First-principles data

| compound | symmetry | system | functional | remark | result |
|---|---|---|---|---|---|
| orthorhombic bismuth selenide | - | O at the Se position, 4c site (0.22, 0.25, 0.3) | r2SCAN+rVV10 with HSE06 band edges | - | (+2/0) transition level above the valence band 0.54 eV; (+2/0) transition level below the conduction band 0.99 eV |
| sphene (calcium titanium silicate) | C2/c | N at the O position, 8f site, fractional coordinates 0.1, 0.21, 0.62 | DD-RSH-CAM | further charges may be stable | (+3/+2) triple donor level above the valence band 1.82 eV; (+3/+2) triple donor level below the conduction band 4.53 eV; (+2/-1) transition level above the valence band 3.10 eV; (+2/-1) transition level below the conduction band 3.25 eV |
| tetragonal ordered Cd0.5Zn0.5GeP2 | I-4 | Sb at the Ge position, 2d site at (0, 0.5, 0.75) | DFT-HSE06 | - | (+1/0) donor level above the valence band 1.54 eV; (+1/0) donor level below the conduction band 0.30 eV; (0/-1) acceptor level above the valence band 1.79 eV; (0/-1) acceptor level below the conduction band 0.05 eV |
| zinc silicate phase II | - | H in an interstitial position | DFT-HSE06 | - | (+1/-1) transition level above the valence band 4.16 eV; (+1/-1) transition level below the conduction band 0.58 eV |
| monoclinic gallium selenide | C2/m | Sb at the Se position, 4i position, fractional coordinates 0.34, 0, 0.32 | DFT-HSE06 | - | (+1/0) donor level above the valence band 0.10 eV; (+1/0) donor level below the conduction band 2.05 eV; (0/-1) acceptor level above the valence band 0.56 eV; (0/-1) acceptor level below the conduction band 1.60 eV |
| sinoite (disilicon dinitride oxide) | - | complex of a N-on-O antisite and an O-on-N antisite | DFT-r2SCAN | - | (+1/0) donor level above the valence band 0.53 eV; (0/-2) transition level above the valence band 4.35 eV |
| chalcopyrite beryllium silicon nitride | I-42d | P at the Si position | r2SCAN with HSE06 band edges | - | (+1/0) donor level above the valence band 4.80 eV; (+1/0) donor level below the conduction band 0.07 eV |
| argutite (germanium dioxide) | - | Ge vacancy | PBE0 | v_Ge(-4) may not be converged; v_Ge can rearrange into a lower defect | (-3/-4) transition level above the valence band 2.42 eV |
| HfS2 | R-3m | Nb on Hf's site | DFT-HSE06 | - | (+1/0) donor level above the valence band 0.90 eV; (+1/0) donor level below the conduction band 0.91 eV; (0/-1) acceptor level above the valence band 1.61 eV; (0/-1) acceptor level below the conduction band 0.21 eV |
| tetragonal perovskite strontium hafnate | - | F at the O position, site multiplicity 8, Wyckoff letter h, frac. coords 0.2 0.7 0 | r2SCAN with HSE06 band edges | further charges may be stable; The perfect crystal gains by a distortion that a defect or a carrier set off in another calculation, so it is probably unstable at 0 K, and these numbers are for the undistorted form | (+1/-1) transition level above the valence band 5.70 eV; (+1/-1) transition level below the conduction band 0.03 eV |
| Ba2MgBi2 | Cmc21 | Ba vacancy, site 4a at 0 0.03 0 | DFT-HSE06 | further charges may be stable | (+2/-2) transition level above the valence band 0.10 eV; (+2/-2) transition level below the conduction band 0.86 eV |
| rhombohedral Ba2 O6 Sr1 W1 | R-3 | La at the Ba position | r2SCAN with HSE06 band edges | further charges may be stable | (+1/0) donor level above the valence band 3.83 eV; (+1/0) donor level below the conduction band 0.60 eV |
| orthorhombic Al2 O5 Sr2 | Ima2 | O vacancy, 8c site (0.01, 0.75, 0.25) | r2SCAN with HSE06 band edges | further charges may be stable | (+2/+1) double donor level above the valence band 3.05 eV; (+2/+1) double donor level below the conduction band 1.52 eV; (+1/0) donor level above the valence band 3.77 eV; (+1/0) donor level below the conduction band 0.80 eV |
| BiTa7O19 | P-6c2 | interstitial Bi | DFT-HSE06 | further charges may be stable | (+3/+1) transition level above the valence band 3.40 eV; (+3/+1) transition level below the conduction band 1.02 eV; (+1/0) donor level above the valence band 3.64 eV; (+1/0) donor level below the conduction band 0.77 eV; (0/-1) acceptor level above the valence band 3.78 eV; (0/-1) acceptor level below the conduction band 0.63 eV |
| baddeleyite-type hafnium oxide | - | complex of Lu at the Hf position and Ta at the Hf position | DFT-r2SCAN | - | (0/-1) acceptor level above the valence band 4.07 eV; (-1/-2) double acceptor level above the valence band 4.55 eV |
| tetragonal ordered Cd0.5Zn0.5Te | I-42d | Te-on-Cd antisite | r2SCAN+rVV10 with HSE06 band edges | - | (-1/-2) double acceptor level above the valence band 1.48 eV; (-1/-2) double acceptor level below the conduction band 0.40 eV |
| orthorhombic Be1 Cd2 O3 | Cmc21 | vanadium at the Cd position | DFT-HSE06 | - | (+3/+2) triple donor level above the valence band 1.06 eV; (+3/+2) triple donor level below the conduction band 1.09 eV |
| Sr4SeS3 | C2/m | Cl on S's site, site 2d at 0 0.5 0.5 | DFT-HSE06 | - | (+1/0) donor level above the valence band 3.22 eV; (+1/0) donor level below the conduction band 0.05 eV |
| triclinic Bi2 O21 S6 | P-1 | Sn at the Bi position, 2i position, fractional coordinates 0.09, 0.09, 0.27 | r2SCAN+rVV10 with HSE06 band edges | - | (+1/-1) transition level above the valence band 2.38 eV; (+1/-1) transition level below the conduction band 3.64 eV |
| beta-yttrium fluoride | - | Ca at the Y position | r2SCAN with HSE06 band edges | further charges may be stable | (0/-1) acceptor level above the valence band 2.19 eV; (0/-1) acceptor level below the conduction band 8.07 eV |
| monoclinic gallium vanadate | C2/m | Mo at the vanadium position | DFT-HSE06 | further charges may be stable | (+1/0) donor level above the valence band 2.56 eV; (+1/0) donor level below the conduction band 1.15 eV |
| RbBS3 | P21/c | Cl on S's site, site 4e at 0.06 0.7 0.87 | DD-RSH-CAM | - | (+1/-1) transition level above the valence band 2.29 eV; (+1/-1) transition level below the conduction band 2.38 eV |
| BaSi6ON8 | Imm2 | C on O's site | DFT-HSE06 | - | (+2/+1) double donor level above the valence band 1.19 eV; (+2/+1) double donor level below the conduction band 4.44 eV; (+1/0) donor level above the valence band 2.27 eV; (+1/0) donor level below the conduction band 3.35 eV; (0/-1) acceptor level above the valence band 2.93 eV; (0/-1) acceptor level below the conduction band 2.70 eV |
| ZnAl2GeN4 | I-42m | interstitial H | DFT-HSE06 | - | (+1/-1) transition level above the valence band 3.14 eV; (+1/-1) transition level below the conduction band 1.09 eV |